Calculated properties

Task: estimate the DFT-r2SCAN result for CuIrTi₆ [I4/mmm].
Answer: ratio of absorption cross-section to particle volume for a small sphere suspended in water at wavelengths of 400 to 700 nm 14 μm²/μm³ and ratio of absorption cross-section to particle volume for a small sphere suspended in water at wavelengths of 700 to 1350 nm 4.1 μm²/μm³

Q: What does DFT-r2SCAN give for Zn₂Y₂Ca [P4/mbm]?
A: The ratio of absorption cross-section to particle volume for a small sphere suspended in water at wavelengths of 400 to 700 nm is 37 μm²/μm³ and the ratio of absorption cross-section to particle volume for a small sphere suspended in water at wavelengths of 700 to 1350 nm is 5.9 μm²/μm³.

Task: estimate the DFT-r2SCAN result for Mo₃WNb₄ [P4/mmm].
Answer: ratio of absorption cross-section to particle volume for a small sphere suspended in water at wavelengths of 400 to 700 nm 12 μm²/μm³ and ratio of absorption cross-section to particle volume for a small sphere suspended in water at wavelengths of 700 to 1350 nm 3.8 μm²/μm³

Q: What does DFT-r2SCAN give for Ni₉Sc₅Si₇ [P6̄]?
A: The ratio of absorption cross-section to particle volume for a small sphere suspended in water at wavelengths of 400 to 700 nm is 15 μm²/μm³ and the ratio of absorption cross-section to particle volume for a small sphere suspended in water at wavelengths of 700 to 1350 nm is 4.1 μm²/μm³.